Calculated properties

Task: estimate the r²SCAN+rVV10 result for Ga2TeSe2 (Cc, No. 9).
Answer: electron effective mass at 3° from c* 0.10 m₀, electron mass 3° off the a-axis 0.19 m₀ and electron effective mass along the b axis 0.21 m₀

Task: estimate the r²SCAN+rVV10 result for Ca6P3N (R-3, No. 148).
Answer: conduction-band effective mass parallel to the ab plane 0.33 m₀ and c-axis electron effective mass 0.31 m₀

Q: What does r²SCAN+rVV10 give for Ba2CrSe4 (Pnma)?
A: The electron effective mass along the b axis is 0.80 m₀, the me* along a is 2.3 m₀ and the c-axis electron effective mass is 4.2 m₀.

Task: estimate the r²SCAN+U result for MoZnLa2O6 (P-1, No. 2).
Answer: electron effective mass at 23° from the normal to the ac plane 5.8 m₀, electron effective mass along a direction 18° from [1−1−1] 15 m₀ and electron mass 18° off the a-axis 35 m₀

Task: estimate the r2SCAN result for V2Cu2CaO8 (P2_1/c, No. 14).
Answer: electron effective mass along the b axis 7.9 m₀ and me* along a 11 m₀

Task: estimate the r2SCAN result for ordered Mg0.25Zn0.75S (I-42m, No. 121).
Answer: conduction-band effective mass parallel to the ab plane 0.23 m₀ and c-axis electron effective mass 0.23 m₀

Q: What does r²SCAN+rVV10 give for Sb2S3 (P21/c)?
A: The effective mass of conduction electrons along a direction inclined 6° to the reciprocal lattice vector a* is 0.48 m₀, the electron effective mass along the b axis is 1.6 m₀ and the me* (6° from [001]) is 2.2 m₀.